compound & space group & case & functional & remark & result \\
\hline
InSiSe3 & C2/m & (20-1) surface, ending in Se over Se and In, from the bulk band edges & HSE06 hybrid DFT & - & surface ionization potential 5.5 eV \\
Rb2Se5 & P212121 & (100) surface, ending in half a plane of Se over Rb, from the bulk band edges & HSE06 hybrid DFT & - & surface ionization potential 4.9 eV \\
cubic LiCaCoH6 (lithium calcium cobalt hydride) & F-43m & (110)-oriented surface, 9.4 Å film & DFT (PBEsol) & - & surface ionization potential 4.8 eV \\
monoclinic Cu2Mn3O8 (copper manganese oxide) & C2/m & (110)-oriented surface, top layer O, then O and Cu, from the bulk band edges & r²SCAN+U & - & surface ionization potential 6.8 eV \\
orthorhombic PtGeSe(010) surface & Pca21 & top layer Se, then Pt, from the bulk band edges & HSE06 hybrid DFT & - & surface ionization potential 5.9 eV \\
CuF3 (copper fluoride) & - & bromine substituting for fluorine in a sheet, 1 in 24 & DFT (PBEsol) & doubtful & ionization potential 9.0 eV \\
KCuAlF6 & Pnma & (001) surface, ending in 2 F over F, from the bulk band edges & r2SCAN meta-GGA & - & surface ionization potential 7.5 eV \\
cubic ordered GaSb0.125As0.875(100) surface & F-43m & top layer a half layer of Ga, then SbAs3, from the bulk band edges & HSE06 hybrid DFT & - & surface ionization potential 4.8 eV \\
huntite-type YGa3(BO3)4(10-11) surface & - & top layer O, then O and B, from the bulk band edges & HSE06 hybrid DFT & - & surface ionization potential 8.5 eV \\
orthorhombic YAlO3 (yttrium aluminum oxide) & Pnma & (100)-oriented surface, top layer 2 O, then Y, from the bulk band edges & HSE06 hybrid DFT & - & surface ionization potential 7.8 eV \\
orthorhombic RaAg2SnSe4 (radium silver tin selenide) & I222 & (001)-oriented surface, 8.5 Å film & HSE06 hybrid DFT & - & surface ionization potential 5.7 eV \\
T2-MgAl2C2(10-10) surface & - & top layer a half layer of Mg, then AlC, from the bulk band edges & HSE06 hybrid DFT & - & surface ionization potential 3.6 eV \\